Task: estimate the hybrid DFT (HSE06) result for protactinium fluoride (PaF4) in #114.
Answer: size of the largest magnetic moment inside any protactinium atomic sphere 0.82 μ_B

Task: estimate the DFT (r2SCAN) result for intermetallic Pt2ZnAl in #139.
Answer: modulus of rigidity (G) 79.6 GPa, modulus of elasticity 211 GPa, Poisson's ratio 0.33, volumetric mass density 14.1 g/cm3, B 205 GPa and universal anisotropy index A^U 0.54

Q: What does PET-OMAD-S (machine-learned potential) give for the (010) facet of rubidium beryllium chloride (RbBeCl3) in #36 (20.6 Å thick film)?
A: The surface energy σ is 0.1 J/m^2.

Task: estimate the DFT (r2SCAN) result for intermetallic RuPt in #129.
Answer: lowest optical phonon frequency at Γ (imaginary shown as negative) 89.91 cm-1, phonon-limited in-plane resistivity ρab at room temperature 7.797 μΩ-cm, ρph(300 K) along c 14.76 μΩ-cm, electron-phonon coupling parameter 0.471 and electron MFP at room temperature 7.537 nm

Q: What does r2SCAN+U give for Mn5As3O12Cl in #176?
A: The paramagnetic Curie temperature θp is -74 K.

Task: estimate the r2SCAN+U result for thallium calcium uranium bromide (TlCaUBr6) in #163.
Answer: calculated smallest direct gap 2.39 eV and calculated Eg^SOC 1.89 eV

Q: What does r2SCAN+rVV10 give for cubic HfRu(110)/SiC(110) [F-43m] (remark: this method failed a lab check: work of separation)?
A: The work of separation is 4.77 J/m^2.

Q: What does DFT (r2SCAN) give for the (31-1) surface of ScZr4Co2Ni3Sn5 in C2?
A: The surface energy σ is 1.7 J/m^2.

Task: estimate the DFT (r2SCAN) result for NpO2H2Cl in #11.
Answer: formation enthalpy -2.2 eV/atom

Q: What does hybrid DFT (HSE06) give for the (100) surface of RbCrI3 in C2/m (6.8 Å film) (remark: doubtful: the cell's symmetry or starting geometry may have kept it from a lower structure)?
A: The surface EA is 3.2 eV.

Task: estimate the DFT (PBEsol) result for a neutral missing fluorine atom (site 3 of 3) in potassium iron silver fluoride (KFeAgF6) in #5 (27-atom supercell, elemental reference states).
Answer: E_f 2.2 eV

Task: estimate the r2SCAN+rVV10 with HSE06 band edges result for interstitial H in Tl3VSe4 in I-43m.
Answer: unpaired-spin count for q = +1 0.00, unpaired-spin count for q = 0 1 and unpaired-spin count for q = -1 0.00

Task: estimate the r2SCAN+rVV10 result for CaNb2F12 in C2.
Answer: elastic tensor component C11 29.7 GPa, elastic tensor component C12 9.6 GPa, elastic tensor component C13 11.7 GPa, elastic tensor component C22 30.0 GPa, elastic tensor component C23 9.3 GPa and elastic tensor component C33 43.1 GPa

Q: What does DFT (r2SCAN) give for NbLaPO in #129?
A: The plasma energy ħω_p is 3.18 eV, the square root of the mean-square Fermi velocity is 4.02 ×10⁵ m/s, the interconnect figure of merit ρλ is 24.1 ×10⁻¹⁶ Ω m², the minimum plasma frequency is 0.60 eV, the plasma frequency along the direction where it is highest is 3.87 eV and the product of resistivity and electron mean free path along the most favourable axis is 16.6 ×10⁻¹⁶ Ω m².

Q: What does DFT (r2SCAN) give for nickel tin telluride (NiSnTe) in #31?
A: The reflectivity at 450 nm is 59 %, the reflectivity at 550 nm is 58 %, the reflectivity at 633 nm is 63 % and the reflectivity at 650 nm is 63 %.

Task: estimate the DFT (r2SCAN) result for the 193Ir Mössbauer effect in ordered CaIrIn0.5Al1.5 in #8.
Answer: site-averaged isomer shift δIS (rel. to Ir metal) 1.08 mm/s